When Ca₃BeN₂O in P4/mmm is calculated with PBEsol+U, the hole conductivity effective mass (directional harmonic mean) is 0.697 m_0. We ran r2SCAN meta-GGA on Mo₃W₃Si₂ in R32 (-1% biaxial strain in the (0001) plane) and found that its (0001) out-of-plane strain is 0.894 %.